{"formula": "orthorhombic Hf2ZrNb2N5", "sg": "Immm, orthorhombic", "xc": "PBEsol", "cell volume (Z = 2) [Å³]": 221.7}
{"formula": "tetragonal Mg3LaSc2", "sg": "P4/mmm, tetragonal", "xc": "HSE06", "cell volume [Å³]": 155.7, "number of atoms in the cell": 6}
{"formula": "orthorhombic Ba2Mn3O5", "sg": "Immm, orthorhombic", "xc": "SevenNet-0 (machine-learned potential)", "cell volume [Å³]": 313.1, "number of atoms in the cell": 20, "volume per atom [Å³]": 15.66}
{"formula": "orthorhombic Rb2VCl6", "sg": "Immm, orthorhombic", "xc": "r2SCAN+U+rVV10", "cell volume [Å³]": 470.3, "number of formula units Z": 2}
{"formula": "tetragonal Sr2NaAuO4", "sg": "P4/mmm, tetragonal", "xc": "LDA", "cell volume (Z = 1) [Å³]": 111.9, "volume per atom [Å³]": 13.98}
{"formula": "tetragonal Ti4CN", "sg": "I-4m2, tetragonal", "xc": "LDA", "cell volume (12 atoms) [Å³]": 149.1, "volume per atom [Å³]": 12.42}
{"formula": "tetragonal LaTaO4", "sg": "I-4m2, tetragonal", "xc": "PBEsol", "cell volume (12 atoms) [Å³]": 192.2}
{"formula": "trigonal KAgZrF6", "sg": "P312, trigonal", "xc": "r²SCAN", "cell volume (Z = 1) [Å³]": 165.7, "volume per atom [Å³]": 18.41}
{"formula": "tetragonal Ir3Ga", "sg": "P4/mmm, tetragonal", "xc": "vdW-DF-cx", "cell volume [Å³]": 56.54, "number of atoms in the cell": 4}
{"formula": "alpha-Ti", "sg": "P63/mmc", "xc": "MEAM (force field)", "cell volume (2 atoms) [Å³]": 35.21, "volume per atom [Å³]": 17.61}
{"formula": "tetragonal CdZnSb4", "sg": "P4_1, tetragonal", "xc": "r2SCAN+rVV10", "cell volume [Å³]": 789.1, "number of formula units Z": 4, "volume per atom [Å³]": 32.88}
{"formula": "hexagonal InGaO3", "xc": "PBEsol", "cell volume (10 atoms) [Å³]": 115.5}
{"formula": "monoclinic Y2VCoSi2C", "sg": "Cm, monoclinic", "xc": "r²SCAN", "cell volume (Z = 2) [Å³]": 225.0, "volume per atom [Å³]": 16.07}
{"formula": "hexagonal ordered Sn0.5Ge0.5", "sg": "P6_3mc, hexagonal", "xc": "PBE+D3(BJ)", "cell volume [Å³]": 117.6, "number of atoms in the cell": 4, "volume per atom [Å³]": 29.41}
{"formula": "Zr4CoPd", "sg": "I422", "xc": "r²SCAN", "cell volume [Å³]": 230.2, "number of formula units Z": 2}
{"formula": "hexagonal ordered Ba0.5Ca0.5S", "sg": "P6_3/mmc, hexagonal", "xc": "PBEsol", "cell volume [Å³]": 211.6, "number of atoms in the cell": 8}